r2SCAN meta-GGA run on KC4N3 (P-1) finished: electron effective mass = 8.80 electron masses
AMSET (on r2SCAN's bands) run on ordered Mg0.25Cd0.25Zn0.5Te (I-42m) finished: mobility of electrons in the cell = 397.7 cm²/(V s), mobility of holes in the cell = 43.0 cm²/(V s)
r2SCAN with HSE06 band edges run on O8V2W (Cm), N_O, site 2a at 0.9 0 0.11 finished: transition level above valence band (0/-1) = 1.74 eV, transition level below conduction band (0/-1) = 0.92 eV
r2SCAN meta-GGA run on AuDyIn (P-62m) finished: colour CIELAB (L*) = 79, colour CIELAB (a*) = 0.00, colour CIELAB (b*) = 8, colour CIELAB (C*) = 8
r2SCAN+U run on CoLi2O6Rh2 (C2/m) finished: distance to the next valence band of its spin = 0.05 eV
r2SCAN meta-GGA run on CuGeSc (P-62m), Cu–Ge antisite pair, charge: 0 finished: energy to exchange two nearby atoms = 1.70 eV
GGA-PBEsol run on AgNaRb2Te4Ti (C222) finished: bulk modulus = 16 GPa
r2SCAN+rVV10 run on Sr3InP (C2/m) finished: colour CIELAB (L*) = 70, colour CIELAB (a*) = -2, colour CIELAB (b*) = 4, colour CIELAB (C*) = 4
r2SCAN+rVV10 run on monolayer PdS2 on Ag(111) finished: unrelaxed work of separation = 0.759 J/m², spacing = 2.498 Å, work function of the contact = 4.602 eV, change of vacuum level on adding the sheet = -0.149 eV
r2SCAN meta-GGA run on BaIrO8V2 (P-3), 193Ir Mössbauer effect finished: isomer shift against Ir metal (Ir) = -0.86 mm/s
r2SCAN meta-GGA run on Ge3Y (Cmcm) finished: ratio of the second-greatest to the greatest of the three principal plasma energies = 0.96, share of sunlight that a flat surface absorbs = 35 %, transmittance of daylight through a film 10 nm thick = 26 %, plasmonic quality −ε1/ε2 at 633 nm = 0.46, reflectance at 633 nm = 67 %, contrast of the reflectance between polarisations at 633 nm = 23 points
DFT-LDA run on InPdTa (Cmcm) finished: density of states within about 0.2 eV of the Fermi level = 0.444 states/eV per atom
r2SCAN+rVV10 run on hexagonal Ti5Si3(10-10) on top of β-In2S3(001) (remark: this method failed a lab check: work of separation) finished: work of separation = 2.84 J/m²
r2SCAN + SOC run on CoFeNi4S8 (F-43m) finished: spin magnetisation = 0.13 T
r2SCAN+rVV10 shifted to the HSE06 gap run on Br6NaRbTh (P-31c) finished: onset of direct absorption at 1 per μm = 5.81 eV, calculated onset above band gap = 0.08 eV, onset of direct absorption at 10 per μm = 5.88 eV, direct absorption at 589 nm = 0.00 per μm, efficiency of an ideal solar cell 0.5 μm thick by direct absorption = 0.0 %
GGA-PBEsol run on eta-N2Ti3 finished: formation energy = -1.65 eV per atom
r2SCAN with HSE06 band edges run on heidornite (B5Ca3ClH2Na2O18S2), V_Na, in the growth that favours it most (remark: further charges may be stable) finished: formation energy with Fermi level in mid gap = -0.20 eV
r2SCAN meta-GGA run on AuIrTi2 (P4/mmm) finished: absorption of a small sphere in water (400 to 700 nm) = 14 μm²/μm³, absorption of a small sphere in water (700 to 1350 nm) = 5.5 μm²/μm³
r2SCAN meta-GGA run on MgMn2Ni9 (P4/mmm) finished: field gradient Vzz (Mg) = 0.07 ×10²¹ V/m², field gradient's asymmetry (Mg) = 0.00, quadrupole coupling size (Mg) = 0.341 MHz, highest NQR line (Mg) = 0.102 MHz, field gradient Vzz (Mn) = -0.22 ×10²¹ V/m², field gradient's asymmetry (Mn) = 0.00
r2SCAN meta-GGA run on Pd4Ag3Au4 (Immm) finished: interband ε2 (3 eV) = 10, interband ε2 (5 eV) = 4.9
r2SCAN meta-GGA run on Ca3H2In (Cmcm) finished: volume = 22.8 Å³ per atom
r2SCAN+rVV10 run on F3PS (P21/c) finished: formation energy = -2.12 eV per atom
r2SCAN+rVV10 run on KNaTl2Br8 (I-4) finished: electrons per atom (filled shells, K 3p) = 6.0, band centre from the valence band top (filled shells, K 3p) = -11.70 eV, electrons per atom (filled shells, Tl 6s) = 1.1, band centre from the valence band top (filled shells, Tl 6s) = -5.70 eV, electrons per atom (filled shells, Tl 6p) = 1.4, electrons per atom (filled shells, Br 4p) = 5.4
r2SCAN+rVV10 run on trigonal CaMg2Sb2(0001) on top of tetragonal InGaAs2(100) [zincblende (110)] finished: work of separation = 0.77 J/m², shortest distance across = 2.56 Å, interface dipole = -0.77 eV